Simulation summary

AgPtSr$_{2}$N (#123) was studied in r2SCAN, where its field gradient Vzz (Sr) equals -9.87 ×10²¹ V/m², its field gradient's asymmetry (Sr) equals 0.12, its quadrupole coupling size (Sr) equals 72.8 MHz, its highest NQR line (Sr) equals 12.1 MHz, its field gradient Vzz (Ag) equals -5.41 ×10²¹ V/m² and its field gradient's asymmetry (Ag) equals 0.00.
Cs2NaAu2 (C2/c) was studied in r2SCAN, where its field gradient Vzz (Cs) equals 7.80 ×10²¹ V/m², its field gradient's asymmetry (Cs) equals 0.63, its quadrupole coupling size (Cs) equals 0.647 MHz, its highest NQR line (Cs) equals 0.133 MHz, its field gradient Vzz (Na) equals 0.85 ×10²¹ V/m² and its field gradient's asymmetry (Na) equals 0.99.
VLuO$_{4}$ (#125) was studied in r2SCAN, where its field gradient Vzz (Lu) equals 12.5 ×10²¹ V/m², its field gradient's asymmetry (Lu) equals 0.00, its quadrupole coupling size (Lu) equals 1057 MHz, its highest NQR line (Lu) equals 227 MHz, its field gradient Vzz (V) equals -8.24 ×10²¹ V/m² and its field gradient's asymmetry (V) equals 0.00.
InIr$_{5}$Sc$_{2}$Si$_{2}$ (#127) was studied in r2SCAN, where its field gradient Vzz (Sc) equals 1.93 ×10²¹ V/m², its field gradient's asymmetry (Sc) equals 0.26, its quadrupole coupling size (Sc) equals 10.3 MHz, its highest NQR line (Sc) equals 2.19 MHz, its field gradient Vzz (In) equals 1.59 ×10²¹ V/m² and its field gradient's asymmetry (In) equals 0.00.
GaAgCu (#129) was studied in r2SCAN, where its field gradient Vzz (Cu) equals 0.97 ×10²¹ V/m², its field gradient's asymmetry (Cu) equals 0.00, its quadrupole coupling size (Cu) equals 5.14 MHz, its highest NQR line (Cu) equals 2.57 MHz, its field gradient Vzz (Ag) equals 1.10 ×10²¹ V/m² and its field gradient's asymmetry (Ag) equals 0.00.
Within r2SCAN+rVV10, C$_{9}$H$_{14}$O$_{4}$S (#2) is found to have a field gradient Vzz (S) of 7.38 ×10²¹ V/m², a field gradient's asymmetry (S) of 0.15, a quadrupole coupling size (S) of 12.4 MHz and a highest NQR line (S) of 6.22 MHz.
Within r2SCAN, Rh$_{4}$Ni$_{5}$Co (#12) is found to have a field gradient Vzz (Co) of 1.98 ×10²¹ V/m², a field gradient's asymmetry (Co) of 0.08, a quadrupole coupling size (Co) of 20.1 MHz and a highest NQR line (Co) of 4.30 MHz.
Within r2SCAN, Y3RuCu2 (P4/mmm) is found to have a field gradient Vzz (Ru) of 2.84 ×10²¹ V/m², a field gradient's asymmetry (Ru) of 0.00, a quadrupole coupling size (Ru) of 31.6 MHz, a highest NQR line (Ru) of 9.48 MHz, a field gradient Vzz (Cu) of -0.54 ×10²¹ V/m² and a field gradient's asymmetry (Cu) of 0.00.
InPt$_{7}$Ca$_{2}$P$_{3}$ (#119) was studied in r2SCAN, where its field gradient Vzz (Ca) equals 0.40 ×10²¹ V/m², its field gradient's asymmetry (Ca) equals 0.86, its quadrupole coupling size (Ca) equals 0.395 MHz, its highest NQR line (Ca) equals 0.078 MHz, its field gradient Vzz (In) equals 2.15 ×10²¹ V/m² and its field gradient's asymmetry (In) equals 0.00.
Within r2SCAN, Rh$_{2}$LaAs (#63) is found to have a field gradient Vzz (La) of -5.05 ×10²¹ V/m², a field gradient's asymmetry (La) of 0.50, a quadrupole coupling size (La) of 25.2 MHz, a highest NQR line (La) of 5.25 MHz, a field gradient Vzz (As) of -5.64 ×10²¹ V/m² and a field gradient's asymmetry (As) of 0.00.
C$_{13}$H$_{9}$ClN$_{2}$O$_{2}$ (#4) was studied in r2SCAN+rVV10, where its field gradient Vzz (Cl) equals 34.3 ×10²¹ V/m², its field gradient's asymmetry (Cl) equals 0.12, its quadrupole coupling size (Cl) equals 67.7 MHz and its highest NQR line (Cl) equals 34.0 MHz.
YZr2Ga4 (I4/mmm) was studied in r2SCAN, where its field gradient Vzz (Y) equals 9.38 ×10²¹ V/m², its field gradient's asymmetry (Y) equals 0.00, its field gradient Vzz (Zr) equals -4.95 ×10²¹ V/m², its field gradient's asymmetry (Zr) equals 0.00, its quadrupole coupling size (Zr) equals 21.1 MHz and its highest NQR line (Zr) equals 6.32 MHz.
Ga$_{2}$V$_{3}$Ta (#12) was studied in r2SCAN, where its field gradient Vzz (Ta) equals 24.0 ×10²¹ V/m², its field gradient's asymmetry (Ta) equals 0.69, its quadrupole coupling size (Ta) equals 1839 MHz and its highest NQR line (Ta) equals 374 MHz.
YNb2Ru5B2 (Cmmm) was studied in r2SCAN, where its field gradient Vzz (Y) equals 11.7 ×10²¹ V/m² and its field gradient's asymmetry (Y) equals 0.32.
LiTlUTe3 (Cmcm) was studied in r2SCAN+rVV10, where its field gradient Vzz (Li) equals -0.039 ×10²¹ V/m², its field gradient's asymmetry (Li) equals 0.51, its quadrupole coupling size (Li) equals 0.037 MHz, its highest NQR line (Li) equals 0.020 MHz, its field gradient Vzz (Tl) equals 5.83 ×10²¹ V/m² and its field gradient's asymmetry (Tl) equals 0.35.
Ag5Se2F2 (C2/m) was studied in r2SCAN, where its field gradient Vzz (Se) equals 3.85 ×10²¹ V/m², its field gradient's asymmetry (Se) equals 0.34, its field gradient Vzz (F) equals 2.10 ×10²¹ V/m² and its field gradient's asymmetry (F) equals 0.40.
Within r2SCAN+U+rVV10, TlAg2MoBr8 (P-1) is found to have a field gradient Vzz (Tl) of -20.3 ×10²¹ V/m², a field gradient's asymmetry (Tl) of 0.54, a field gradient Vzz (Ag) of 3.20 ×10²¹ V/m², a field gradient's asymmetry (Ag) of 0.34, a field gradient Vzz (Mo) of -5.22 ×10²¹ V/m² and a field gradient's asymmetry (Mo) of 0.14.
Within r2SCAN, Au$_{3}$CaSi$_{2}$ (#12) is found to have a field gradient Vzz (Ca) of 0.95 ×10²¹ V/m², a field gradient's asymmetry (Ca) of 0.49, a quadrupole coupling size (Ca) of 0.938 MHz and a highest NQR line (Ca) of 0.196 MHz.
Within r2SCAN+rVV10, Ga2SbP (P-4m2) is found to have a field gradient Vzz (Ga) of -0.87 ×10²¹ V/m², a field gradient's asymmetry (Ga) of 0.24, a quadrupole coupling size (Ga) of 3.61 MHz, a highest NQR line (Ga) of 1.82 MHz, a field gradient Vzz (Sb) of 4.67 ×10²¹ V/m² and a field gradient's asymmetry (Sb) of 0.00.
Pt$_{2}$Ni (#62) was studied in r2SCAN, where its field gradient Vzz (Ni) equals 3.73 ×10²¹ V/m², its quadrupole coupling size (Ni) equals 14.6 MHz and its highest NQR line (Ni) equals 7.33 MHz.
VNaRb$_{2}$Br$_{6}$ (#225) was studied in r2SCAN+U+rVV10, where its field gradient Vzz (Rb) equals 0.184 ×10²¹ V/m², its field gradient's asymmetry (Rb) equals 0.00, its quadrupole coupling size (Rb) equals 0.594 MHz, its highest NQR line (Rb) equals 0.297 MHz, its field gradient Vzz (Na) equals 0.00 ×10²¹ V/m² and its field gradient Vzz (V) equals 7.15 ×10²¹ V/m².
Within r2SCAN, HfTiCu4 (Cmmm) is found to have a field gradient Vzz (Hf) of 6.98 ×10²¹ V/m², a field gradient's asymmetry (Hf) of 0.19, a quadrupole coupling size (Hf) of 568 MHz, a highest NQR line (Hf) of 121 MHz, a field gradient Vzz (Ti) of 3.47 ×10²¹ V/m² and a field gradient's asymmetry (Ti) of 0.19.
CdVCe$_{2}$As$_{2}$O$_{2}$ (#115) was studied in r2SCAN, where its field gradient Vzz (As) equals -6.25 ×10²¹ V/m², its field gradient's asymmetry (As) equals 0.68, its quadrupole coupling size (As) equals 47.0 MHz and its highest NQR line (As) equals 25.2 MHz.
Al$_{2}$BaSb$_{2}$ (#166) was studied in r2SCAN+rVV10, where its field gradient Vzz (Ba) equals -1.25 ×10²¹ V/m², its field gradient's asymmetry (Ba) equals 0.00, its quadrupole coupling size (Ba) equals 7.15 MHz, its highest NQR line (Ba) equals 3.58 MHz, its field gradient Vzz (Al) equals -2.62 ×10²¹ V/m² and its field gradient's asymmetry (Al) equals 0.00.
Within r2SCAN, Li$_{4}$GeRuO$_{6}$ (#5) is found to have a field gradient Vzz (Ge) of 0.99 ×10²¹ V/m², a field gradient's asymmetry (Ge) of 0.80, a quadrupole coupling size (Ge) of 4.69 MHz, a highest NQR line (Ge) of 0.739 MHz, a field gradient Vzz (Ru) of -19.5 ×10²¹ V/m² and a field gradient's asymmetry (Ru) of 0.05.
Mg2Co3Ga (P63/mmc) was studied in r2SCAN, where its field gradient Vzz (Mg) equals -0.73 ×10²¹ V/m², its field gradient's asymmetry (Mg) equals 0.00, its quadrupole coupling size (Mg) equals 3.53 MHz, its highest NQR line (Mg) equals 1.06 MHz, its field gradient Vzz (Co) equals -0.23 ×10²¹ V/m² and its field gradient's asymmetry (Co) equals 0.36.
NiTi$_{6}$Te$_{2}$ (#189) was studied in r2SCAN, where its field gradient Vzz (Ni) equals 2.57 ×10²¹ V/m², its field gradient's asymmetry (Ni) equals 0.00, its quadrupole coupling size (Ni) equals 10.1 MHz, its highest NQR line (Ni) equals 5.03 MHz, its field gradient Vzz (Te) equals -3.83 ×10²¹ V/m² and its field gradient's asymmetry (Te) equals 0.00.
Within r2SCAN+rVV10, C2H7O8PSr (P21/c) is found to have a field gradient Vzz (Sr) of -3.33 ×10²¹ V/m², a field gradient's asymmetry (Sr) of 0.26, a quadrupole coupling size (Sr) of 24.6 MHz, a highest NQR line (Sr) of 4.07 MHz, a field gradient Vzz (P) of 3.66 ×10²¹ V/m² and a field gradient's asymmetry (P) of 0.71.
Within r2SCAN+rVV10, SiTeI (#12) is found to have a field gradient Vzz (Si) of -3.03 ×10²¹ V/m², a field gradient's asymmetry (Si) of 0.15, a field gradient Vzz (Te) of -60.9 ×10²¹ V/m², a field gradient's asymmetry (Te) of 0.43, a field gradient Vzz (I) of 77.1 ×10²¹ V/m² and a field gradient's asymmetry (I) of 0.08.
Within r2SCAN, La2YIn9 (P4/mmm) is found to have a field gradient Vzz (La) of 1.39 ×10²¹ V/m², a field gradient's asymmetry (La) of 0.00, a quadrupole coupling size (La) of 6.95 MHz, a highest NQR line (La) of 1.49 MHz, a field gradient Vzz (Y) of -1.72 ×10²¹ V/m² and a field gradient's asymmetry (Y) of 0.00.
OsOF$_{3}$ (#63) was studied in r2SCAN+rVV10, where its field gradient Vzz (O) equals 8.39 ×10²¹ V/m², its field gradient's asymmetry (O) equals 0.41, its quadrupole coupling size (O) equals 5.19 MHz and its highest NQR line (O) equals 1.51 MHz.
Within r2SCAN, Mg7Au2In (I4/mmm) is found to have a field gradient Vzz (In) of -2.23 ×10²¹ V/m², a field gradient's asymmetry (In) of 0.00, a quadrupole coupling size (In) of 41.7 MHz and a highest NQR line (In) of 6.94 MHz.